formula, symmetry, system, functional, remark, result, expt.
alpha-V₂O₅, -, +3% biaxial strain parallel to (100), PBEsol, -, lowest optical phonon at the zone centre (negative if imaginary) 67.38 cm⁻¹; mean electronic relative permittivity 5.228; long-wavelength refractive index (mean over directions) 2.286, "unstrained V2O5 (Pmmn): electronic permittivity = 4, refractive index = 2.42"
Ba₂OPo, "P4/nmm, #129", -, r²SCAN+D4, -, lowest optical phonon at the zone centre (negative if imaginary) 31.64 cm⁻¹; mean electronic relative permittivity 5.333; long-wavelength refractive index (mean over directions) 2.309; birefringence (extraordinary less ordinary index) -0.102, -
CuAuAl₄, "I422, #97", with the lattice vectors of Mg₄AuCu, r²SCAN, -, lowest optical phonon at the zone centre (negative if imaginary) 56.75 cm⁻¹, -
In3GaAs3Sb, Pmm2, -, r²SCAN, -, lowest optical phonon at the zone centre (negative if imaginary) 42.64 cm⁻¹, -
Al₇N₃Sb₄, "R3, #146", -, PBEsol, -, lowest optical phonon at the zone centre (negative if imaginary) 65.91 cm⁻¹, -
Al2B3As3Sb2, Imm2, -, MACE-MPA-0 (machine-learned potential), doubtful: it relaxed to a cell whose proportions differ from the given one's by over 8%, lowest optical phonon at the zone centre (negative if imaginary) 40.87 cm⁻¹, -
zircon-type HfSiO₄, -, +2% biaxial strain parallel to (110), vdW-DF-cx, -, lowest optical phonon at the zone centre (negative if imaginary) 125.1 cm⁻¹, -
VN, "I4₁md, #109", -, r²SCAN, -, lowest optical phonon at the zone centre (negative if imaginary) 296.7 cm⁻¹, -
W₃Ti₂, "R3̄m, #166", -, MACE-MPA-0 (machine-learned potential), -, lowest optical phonon at the zone centre (negative if imaginary) 138.6 cm⁻¹, -
rhombohedral perovskite AlBiO₃, -, -, r²SCAN+D3(BJ), -, lowest optical phonon at the zone centre (negative if imaginary) 79.88 cm⁻¹; mean electronic relative permittivity 5.498; long-wavelength refractive index (mean over directions) 2.345; birefringence (extraordinary less ordinary index) -0.059, -
In₂ScN₃, "P3̄m1, #164", -1.5% biaxial strain parallel to (0001), PBEsol, -, lowest optical phonon at the zone centre (negative if imaginary) 110.2 cm⁻¹; mean lattice thermal conductivity at 300 K 13.16 W/(m K); lattice thermal conductivity across the c axis at 300 K 13.74 W/(m K); lattice thermal conductivity along the c axis at 300 K 12.00 W/(m K); mean lattice thermal conductivity at 300 K with a single isotope of each element 13.17 W/(m K), -
HfLaMg₆, "P4/mmm, #123", -, PBEsol, -, lowest optical phonon at the zone centre (negative if imaginary) 40.10 cm⁻¹; resistivity from phonons at 300 K (in the basal plane) 32.96 μΩ cm; resistivity from phonons at 300 K (along c) 28.40 μΩ cm; electron-phonon coupling constant λ 0.334; electrons' mean free path at 300 K 6.521 nm, -